DFT results

1. amorphous HfO2–ZrO2–Al2O3 (71.2 mol% HfO2, 24.1 mol% ZrO2, 4.7 mol% Al2O3): r2SCAN+rVV10 (remark: a learned potential made the glass) mass density ρ_m 8.02 g/cm^3
2. Bi3CuO6 (space group P2/m): r2SCAN+U crystallographic density D_x 8.95 g/cm^3, decomposition energy ΔE_d (compound minus competing phases) 85 meV per atom
3. NaCoNiAl3Si (space group P4/nmm): r2SCAN meta-GGA crystallographic density D_x 3.86 g/cm^3, cohesive energy (E_coh) 4.07 eV per atom, N(E_F) 0.203 per eV per atom
4. Ga2Ni5P (space group Cmmm): r2SCAN meta-GGA crystallographic density D_x 8.12 g/cm^3, decomposition energy ΔE_d (compound minus competing phases) 150 meV per atom, cohesive energy (E_coh) 4.34 eV per atom, N(E_F) 0.58 per eV per atom
5. gallium suboxide (Ga2O) (space group P2_1/c): r2SCAN meta-GGA crystallographic density D_x 5.39 g/cm^3, decomposition energy ΔE_d (compound minus competing phases) 70 meV per atom, cohesive energy (E_coh) 3.95 eV per atom, N(E_F) 0.11 per eV per atom [measured: Ga2O (phase not stated): density 4.77 g/cm³]
6. Ti4ZnN3 (space group P6_3/mmc): r2SCAN meta-GGA crystallographic density D_x 5.53 g/cm^3, decomposition energy ΔE_d (compound minus competing phases) 26 meV per atom, cohesive energy (E_coh) 5.87 eV per atom, N(E_F) 0.53 per eV per atom
7. BiPbAg (space group C2/m): r2SCAN meta-GGA crystallographic density D_x 10.10 g/cm^3, average nearest-neighbor distance 3.005 Å, length of lattice vector a 8.576 Å, lattice constant b 4.944 Å, c 8.604 Å, cell angle beta (conventional cell) 109.1 deg
8. bismuth selenochloride (BiSeCl) (space group P2_1/m): HSE06+D3 crystallographic density D_x 5.830 g/cm^3, average nearest-neighbor distance 2.842 Å, length of lattice vector a 6.220 Å, lattice constant b 4.107 Å, c 7.212 Å, cell angle beta (conventional cell) 90.87 deg
9. CoTc2V2Ti (space group P-3m1): r2SCAN meta-GGA crystallographic density D_x 8.32 g/cm^3, decomposition energy ΔE_d (compound minus competing phases) 35 meV per atom, cohesive energy (E_coh) 5.61 eV per atom, N(E_F) 0.42 per eV per atom
10. TaCuBa2S5 (space group Cmc2_1): r2SCAN meta-GGA crystallographic density D_x 5.21 g/cm^3
11. MnW4Si2 (space group I4/mcm): r2SCAN meta-GGA crystallographic density D_x 14.18 g/cm^3, cohesive energy (E_coh) 6.43 eV per atom, N(E_F) 0.541 per eV per atom
12. Zr3SnO8 (space group Immm): r2SCAN meta-GGA crystallographic density D_x 5.658 g/cm^3, average nearest-neighbor distance 2.084 Å, length of lattice vector a 6.499 Å, lattice constant b 6.836 Å, c 6.876 Å, mean interatomic distance between tin and its 6 nearest neighbouring atoms 2.080 Å
13. Mn3Cu3Te8 (space group R-3m): r2SCAN meta-GGA crystallographic density D_x 6.47 g/cm^3, decomposition energy ΔE_d (compound minus competing phases) 35 meV per atom, cohesive energy (E_coh) 3.09 eV per atom, N(E_F) 0.57 per eV per atom
14. Ir2Si (space group P-62m): r2SCAN meta-GGA crystallographic density D_x 16.43 g/cm^3, decomposition energy ΔE_d (compound minus competing phases) 222 meV per atom, cohesive energy (E_coh) 6.65 eV per atom, N(E_F) 0.76 per eV per atom [measured: Ir2Si (Pnma): density 17.066 g/cm³ (X-ray)]
15. Lu2PbS4 (space group Fd-3m): r2SCAN meta-GGA crystallographic density D_x 6.03 g/cm^3, decomposition energy ΔE_d (compound minus competing phases) 48 meV per atom, cohesive energy (E_coh) 5.12 eV per atom [measured: Lu2PbS4 (phase not stated): density 6.964 g/cm³ (orthorhombic, X-ray density)]
16. CaNbO3 (space group Pnma): DFT (PBEsol) crystallographic density D_x 4.98 g/cm^3, decomposition energy ΔE_d (compound minus competing phases) 54 meV per atom, N(E_F) 0.33 per eV per atom
17. amorphous As13Sb20Se67 (at.%): a learned potential (remark: the network and its density may be an artifact of the potential) dens. 4.814 g/cm^3, number density 33.319 atoms/nm³
18. amorphous Si62Al38 oxynitride with 50% N: r2SCAN+rVV10 (remark: a learned potential made the glass) mass density ρ_m 2.93 g/cm^3
19. GeSb2S7 (space group P-1): r2SCAN+rVV10 crystallographic density D_x 3.50 g/cm^3, decomposition energy ΔE_d (compound minus competing phases) 36 meV per atom, cohesive energy (E_coh) 3.36 eV per atom
20. silicon phosphide (SiP) (space group P-3), non-spin-polarized: r2SCAN+rVV10 crystallographic density D_x 2.34 g/cm^3, cohesive energy (E_coh) 4.29 eV per atom [measured: SiP (Cmc21): density 2.4 g/cm³ (powder)]
21. Rb2GeS3 (space group C2/m): r2SCAN+rVV10 crystallographic density D_x 3.14 g/cm^3, decomposition energy ΔE_d (compound minus competing phases) -28 meV per atom, cohesive energy (E_coh) 3.62 eV per atom
22. Pt3Ni2Th (space group P6/mmm): r2SCAN meta-GGA crystallographic density D_x 15.64 g/cm^3, decomposition energy ΔE_d (compound minus competing phases) 27 meV per atom, cohesive energy (E_coh) 6.12 eV per atom, N(E_F) 0.88 per eV per atom
23. MgNi5B2 (space group Immm): r2SCAN meta-GGA crystallographic density D_x 6.80 g/cm^3, decomposition energy ΔE_d (compound minus competing phases) 86 meV per atom, cohesive energy (E_coh) 4.91 eV per atom, N(E_F) 0.43 per eV per atom
24. WNbZrN5 (space group Pnma): r2SCAN meta-GGA crystallographic density D_x 7.25 g/cm^3, cohesive energy (E_coh) 6.50 eV per atom